Simulation summary

Within HSE06, BaAg2SiSe2Te2 in Fmm2 is found to have a unit cell volume (32 atoms) of 941.4 Å³.
AgF2 in Pbca was studied in PBE, where its unit cell volume (Z = 4) equals 184.4 Å³.
Within PBE, Al3PAsSb in P3m1 is found to have a unit cell volume (Z = 1) of 148.2 Å³.
InSbTe2 in P4/mmm was studied in r2SCAN, where its unit cell volume (Z = 1) equals 123.6 Å³ and its volume per atom equals 30.89 Å³.